Computed values

With PBEsol+DMFT, we obtain for trigonal TlCdCrF₆ (space group P312, #149) a largest long-lived d-shell local moment in the paramagnetic state of 2.934 μ_B and a largest instantaneous d-shell moment m_inst of 3.018 μ_B. Calculations on Co2NiAg3 (space group P3m1) with PBEsol+DMFT yield a largest long-lived d-shell local moment in the paramagnetic state of 1.566 μ_B and a largest instantaneous d-shell moment m_inst of 1.845 μ_B. With PBEsol+DMFT, we obtain for a (110) film of Ti5In4 (about 7 Å thick, with Sn for the outermost In) a largest long-lived d-shell local moment in the paramagnetic state of 0.378 μ_B, a largest instantaneous d-shell moment m_inst of 1.726 μ_B and a mass enhancement m*/m of 1.296. Calculations on orthorhombic Y₂Co₂In (space group Immm, #71) with PBEsol+DMFT yield a largest long-lived d-shell local moment in the paramagnetic state of 0.312 μ_B, a largest instantaneous d-shell moment m_inst of 1.485 μ_B and a mass enhancement m*/m of 1.426. With PBEsol+DMFT, we obtain for the (101) surface of tetragonal MnAl (space group I4₁/amd, #141) (9.9 Å film) a largest long-lived d-shell local moment in the paramagnetic state of 3.490 μ_B and a largest instantaneous d-shell moment m_inst of 3.620 μ_B. With PBEsol+DMFT, we obtain for the neutral point defect Fe_Ir in tetragonal NbFeIr₂ (space group P4/mmm, #123) (32-atom cell) a largest long-lived d-shell local moment in the paramagnetic state of 1.396 μ_B and a largest instantaneous d-shell moment m_inst of 2.196 μ_B. With PBEsol+DMFT, we obtain for orthorhombic Nb (space group Fddd, #70) (-0.75% biaxial strain in the (010) plane) a largest long-lived d-shell local moment in the paramagnetic state of 0.076 μ_B, a largest instantaneous d-shell moment m_inst of 1.733 μ_B and a mass enhancement m*/m of 1.110. With PBEsol+DMFT, we obtain for A15 Nb₃In (at 6 GPa) a largest long-lived d-shell local moment in the paramagnetic state of 0.190 μ_B, a largest instantaneous d-shell moment m_inst of 1.749 μ_B and a mass enhancement m*/m of 1.139.